DFT results

Crystal; Functional; Shift in formation energy E_f on going from DFT to RPA [eV per atom]
AlN; derived from r²SCAN and from the RPA on formation and cohesion (on r²SCAN's orbitals); 0.02